First-principles data

| formula | symmetry | system | method | remark | result |
|---|---|---|---|---|---|
| Au(110) grown on NaHF2(01-12) | - | - | r²SCAN+rVV10 | this method failed a lab check: work of separation | separation work 0.340 J/m2 |
| triclinic Ag16Cd7Ge8WTe8Se24 | P1, #1 | - | r²SCAN+rVV10 | - | density 5.91 g/cc; decomposition energy ΔEd (compound minus competing phases) 89 meV atom⁻¹; cohesive energy 3.14 eV per atom |
| monoclinic NaCaSiO3(OH) | P2_1, #4 | 300 K | r²SCAN | - | cutoff frequency for 50% of the phonon heat transport in 100 nm grains 106 1/cm; cutoff frequency for 90% of the phonon heat transport in 100 nm grains 286 1/cm |
| YCr(BO3)2 | R-3 | at 300 K | r²SCAN+U | - | frequency ω at which the normalized cumulative κL reaches 50% 79 1/cm; frequency ω at which the normalized cumulative κL reaches 90% 227 1/cm |
| hexagonal DyIr3B2 | P6/mmm, #191 | - | r²SCAN + spin-orbit coupling | The undoped crystal's own electrons and holes change the coefficient by 10 μV/K or more up to 10²¹ per cm³ at 300 K, up to 10²¹ at 600 K and up to 10²¹ at 900 K, and the second set's often at heavier doping and lower temperature too. Those values, of which some even have their sign reversed, hang on the overlap, and on giving electrons and holes the same relaxation time. r2SCAN can close a real gap. In the DFT code and without spin-orbit coupling, HSE06 gives these bands no gap | thermoelectric power of the undoped crystal at 300 K -11 uV/K; thermoelectric power of the undoped crystal at 600 K -21 uV/K; thermoelectric power of the undoped crystal at 900 K -28 uV/K |
| rhombohedral InBiTe2(11-20) surface | R-3m, #166 | film thickness 4.5 Å | LDA | - | calculated Eg (direct) 0.659 eV |
| monoclinic KFeTc2O8 | C2/m, #12 | - | r²SCAN+U | - | E_f -1.72 eV per atom |
| rhombohedral Hg6BeS2Se5 | R3m, #160 | - | PBEsol | - | E_f -0.23 eV per atom |
| double perovskite LiLa2SbO6 | - | - | G0W0 with the Bethe-Salpeter equation (from r²SCAN) | - | lowest direct exciton energy (G0W0+BSE) 6.72 eV; calculated exciton binding energy Eb accounted for in the optical band gap 0.52 eV |
| tetragonal MgHf3Pd4 | P4/mmm, #123 | - | r²SCAN | - | single-crystal elastic constant C11 198 GPa; single-crystal elastic constant C12 100 GPa; single-crystal elastic constant C13 128 GPa; single-crystal elastic constant C33 162 GPa; single-crystal elastic constant C44 45.9 GPa; single-crystal elastic constant C66 22.9 GPa |
| tetragonal Y5AuSe4 | I4/m, #87 | La(Y) (next to 2 Au and 4 Se), 1/20 substitution | vdW-DF2 | - | substitution energy E_sub -0.16 eV |
| rhombohedral C3H12GaN | R3m, #160 | pressurized to 8 GPa | HSE06+BSE | - | electron–hole binding energy of the lowest direct excitonic state 1.263 eV; EX (lowest bright state) 5.632 eV; index of refraction n at a wavelength of 589 nm accounting for electron-hole attraction 1.914 |
| orthorhombic RhZn6 | Cmmm, #65 | - | r²SCAN | - | CIELAB lightness L* 75; CIELAB a* (+ red, − green) 2; yellowness (b*) -3; CIELAB chroma C* 3 |
| cubic CuI(110) on top of InGaAs2(100) [zincblende (110)], coincidence cell 3 | - | - | r²SCAN+rVV10 with dielectric-dependent hybrid r²SCAN band edges | this method missed its lab check | VBM of the film relative to the substrate 0.19 eV; CBM of the film relative to the substrate 2.54 eV |
| hexagonal Ni5CuSi3 | P6_3/mcm, #193 | - | r²SCAN | - | free-carrier plasma frequency 4.87 eV; √⟨v_F²⟩ 4.89 ×10⁵ m/s; product of resistivity and mean free path 11.0 ×10⁻¹⁶ Ω m²; lowest plasma frequency ωp 4.62 eV; maximum plasma frequency 4.99 eV; ρλ along the most favorable axis 10.1 ×10⁻¹⁶ Ω m² |
| M-YTaO4 | C2/c, #15 | Mg(Y), under the most favorable growth conditions for the defect | r²SCAN with HSE06 band edges | further charges may be stable | defect formation energy ΔHD,q (q = +1, EF = EV) 2.37 eV; defect formation energy ΔHD,q (q = -1, EF = EV) 3.49 eV |